Simulation summary

Formula	Symmetry	Theory	Result
3R-copper indium oxide	-	PBEsol	cell volume V (hexagonal axes, Z = 3) 164.2 Å³
CrAl	Fd-3m, No. 227	r²SCAN	unit cell volume (16 atoms) 220.3 Å³
Sn5Ge3	P-43m, No. 215	PBEsol	unit cell volume 241.3 Å³; number of formula units Z 1
CaCl2 (calcium chloride)	Fm-3m, No. 225	PBEsol	conventional cell volume 290.6 Å³; number of atoms in the cell 12; volume per atom 24.22 Å³
Pt2TiO6	Pmn21	r2SCAN+U	unit-cell volume 191.9 Å³; number of atoms in the cell 18
Ga3AlSb4	Amm2, No. 38	PBE	unit cell volume 484.7 Å³; number of formula units Z 2
BeP2O6 (beryllium metaphosphate)	P6_222, No. 180	r²SCAN	cell volume 631.5 Å³; number of atoms in the cell 27; volume per atom 23.39 Å³
K2NaZrOF5	I4mm	SevenNet-l3i5 (machine-learned potential)	unit-cell volume (20 atoms) 337.2 Å³; volume per atom 16.86 Å³
BiGa2OF7	Imm2, No. 44	r²SCAN	unit-cell volume 311.5 Å³; number of atoms in the cell 22; volume per atom 14.16 Å³
GdMnHf16(CN2)9N18	P3, No. 143	r²SCAN	cell volume (Z = 1) 779.9 Å³
Cs3Ca2PbI9	P-3m1, No. 164	r2SCAN+rVV10	cell volume V 704.5 Å³; number of formula units Z 1
MoSSe	P-3m1	MACE-MPA-0+D3(BJ) (machine-learned potential)	volume of the conventional unit cell 114.1 Å³; number of formula units Z 2
Al2NP	P3m1	PET-OMAD-S (machine-learned potential)	volume of the conventional unit cell 179.2 Å³; number of formula units Z 3; volume per atom 14.93 Å³
cubic SrTiO3	Pm-3m	PBEsol	unit cell volume (5 atoms) 59.34 Å³
Co3B2	C2/m, No. 12	r²SCAN	unit cell volume (20 atoms) 166.0 Å³
ordered Rb0.5K0.5AgSe	P4mm, No. 99	PBEsol	volume of the conventional unit cell 157.4 Å³; number of atoms in the cell 6
olivine-type sodium tetrafluoroberyllate	-	r2SCAN+rVV10	volume of the conventional unit cell 337.4 Å³; number of atoms in the cell 28
ordered La2Se1.5S0.5Po	Cm, No. 8	r²SCAN	volume of the conventional unit cell 665.5 Å³; number of atoms in the cell 20
LiCuGa2Te4	I-42m, No. 121	r2SCAN+rVV10	unit cell volume (16 atoms) 445.4 Å³
Rb2NaP	P6_3/mmc, No. 194	SevenNet-l3i5 (machine-learned potential)	volume of the conventional unit cell 277.5 Å³; number of atoms in the cell 8
AlBN2	P3m1, No. 156	PBEsol	cell volume (Z = 1) 32.87 Å³
AlGaP2	P-4m2, No. 115	MACE-MPA-0 (machine-learned potential)	unit cell volume 83.28 Å³; number of formula units Z 1
ZrRuH3	Cmcm	r2SCAN+rVV10	unit cell volume (Z = 4) 174.8 Å³
In3NAsSb	Cm	HSE06	conventional cell volume (12 atoms) 308.2 Å³; volume per atom 25.68 Å³